r2SCAN run on Pd1 Pt1 Sr2 Zn1 [Imm2, #44] finished: mean Sr Bader volume = 19.8 Å3, mean Pd Bader volume = 27.2 Å3, mean Pt Bader volume = 30.9 Å3, mean Zn Bader volume = 20.7 Å3